{"formula": "Pt1 Y1 Zn1", "sg": "Pnma", "xc": "r²SCAN", "net magnetic moment [μB/formula unit]": 0.00}
{"formula": "Fe1 Ge3 Mn3", "sg": "Pmma", "xc": "r²SCAN", "net moment per formula unit [μB]": 11.64}
{"formula": "Cr3 Fe2 O12", "sg": "P2_1/c", "xc": "HSE06", "remark": "not the ground state", "magnetic moment per formula unit [μB]": 10.00}
{"formula": "F3 Sc1", "sg": "P6/mmm", "xc": "r2SCAN+rVV10", "total magnetic moment per formula unit [μB]": 0.00}